CsYMnSe3 in Cmcm, transition: Néel
functional: HSE06 fit to orders, Monte Carlo
remark: from a model that lacks a coupling along its rows
Néel temperature T_N from a fit to HSE06 energies of magnetic orderings: 61 K